Computed values

Q: What does r2SCAN+SOC give for electrons in β-GeSe2 (No. 14)?
A: The thermoelectric power at 900 K and a carrier density of 1e+18 cm⁻³ is -656 μV/K, the thermoelectric power at 900 K and a carrier density of 1e+19 cm⁻³ is -458 μV/K, the thermoelectric power at 900 K and a carrier density of 1e+20 cm⁻³ is -261 μV/K and the thermoelectric power at 900 K and a carrier density of 1e+21 cm⁻³ is -80 μV/K.

Task: estimate the r2SCAN+SOC result for holes in Ba4PdO6 (No. 167).
Answer: thermoelectric power at 900 K and a carrier density of 1e+18 cm⁻³ 714 μV/K, thermoelectric power at 900 K and a carrier density of 1e+19 cm⁻³ 516 μV/K, thermoelectric power at 900 K and a carrier density of 1e+20 cm⁻³ 322 μV/K and thermoelectric power at 900 K and a carrier density of 1e+21 cm⁻³ 152 μV/K

Task: estimate the r2SCAN+SOC result for holes in Sr3SeO6 (No. 14) (remark: The holes are so heavy that they may hop rather than move in bands, which the calculation assumes).
Answer: thermoelectric power at 900 K and a carrier density of 1e+18 cm⁻³ 905 μV/K, thermoelectric power at 900 K and a carrier density of 1e+19 cm⁻³ 706 μV/K, thermoelectric power at 900 K and a carrier density of 1e+20 cm⁻³ 508 μV/K and thermoelectric power at 900 K and a carrier density of 1e+21 cm⁻³ 312 μV/K

Task: estimate the HSE06+SOC result for electrons in HgCd3S4 (P-43m).
Answer: thermoelectric power at 900 K and a carrier density of 1e+18 cm⁻³ -397 μV/K, thermoelectric power at 900 K and a carrier density of 1e+19 cm⁻³ -209 μV/K and thermoelectric power at 900 K and a carrier density of 1e+20 cm⁻³ -74 μV/K

Q: What does r2SCAN+SOC give for electrons in B1 PbTe (remark: The undoped crystal's own electrons and holes change the coefficient by 10 μV/K or more up to 10¹⁸ per cm³ at 300 K, up to 10¹⁹ at 600 K and up to 10¹⁹ at 900 K, and the second set's often at heavier doping and lower temperature too. Those values hang on the gap, and on giving electrons and holes the same relaxation time. r2SCAN usually makes a gap too narrow. HSE06 gives these bands a gap of 0.19 eV)?
A: The thermoelectric power at 900 K and a carrier density of 1e+18 cm⁻³ is -9 μV/K, the thermoelectric power at 900 K and a carrier density of 1e+19 cm⁻³ is -69 μV/K and the thermoelectric power at 900 K and a carrier density of 1e+20 cm⁻³ is -128 μV/K.

Task: estimate the r2SCAN+SOC result for electrons in BaLaCuTe2Se (Cmcm) (remark: The undoped crystal's own electrons and holes change the coefficient by 10 μV/K or more up to 10¹⁸ per cm³ at 900 K, and the second set's often at heavier doping and lower temperature too. Those values hang on the gap, and on giving electrons and holes the same relaxation time. r2SCAN usually makes a gap too narrow. HSE06 gives these bands a gap of 1.22 eV).
Answer: thermoelectric power at 900 K and a carrier density of 1e+18 cm⁻³ -520 μV/K, thermoelectric power at 900 K and a carrier density of 1e+19 cm⁻³ -368 μV/K and thermoelectric power at 900 K and a carrier density of 1e+20 cm⁻³ -182 μV/K

Q: What does r2SCAN+SOC give for holes in half-Heusler LiInSn (F-43m) (remark: The undoped crystal's own electrons and holes change the coefficient by 10 μV/K or more up to 10²⁰ per cm³ at 300 K, up to 10²⁰ at 600 K and up to 10²⁰ at 900 K, and the second set's often at heavier doping and lower temperature too. Those values, of which some even have their sign reversed, hang on the overlap, and on giving electrons and holes the same relaxation time. r2SCAN can close a real gap. HSE06 gives these bands no gap)?
A: The thermoelectric power at 900 K and a carrier density of 1e+18 cm⁻³ is -35 μV/K, the thermoelectric power at 900 K and a carrier density of 1e+19 cm⁻³ is -32 μV/K, the thermoelectric power at 900 K and a carrier density of 1e+20 cm⁻³ is -1 μV/K and the thermoelectric power at 900 K and a carrier density of 1e+21 cm⁻³ is 57 μV/K.

Q: What does HSE06+SOC give for electrons in Ca2InAlS5 (No. 36)?
A: The thermoelectric power at 900 K and a carrier density of 1e+18 cm⁻³ is -690 μV/K, the thermoelectric power at 900 K and a carrier density of 1e+19 cm⁻³ is -492 μV/K, the thermoelectric power at 900 K and a carrier density of 1e+20 cm⁻³ is -295 μV/K and the thermoelectric power at 900 K and a carrier density of 1e+21 cm⁻³ is -116 μV/K.